DFT results

VWN (P4/nmm) by r2SCAN meta-GGA -> N NQCC (absolute value) 0.083 MHz, highest N NQR frequency 0.062 MHz
titanium digermanide(11$\bar{2}$1) surface (P6$_{2}$22), outermost layer TiGe$_{2}$, subsurface TiGe$_{2}$ and TiGe$_{2}$ by r2SCAN meta-GGA -> displacement of surface titanium atoms away from the middle of the slab -0.21 Å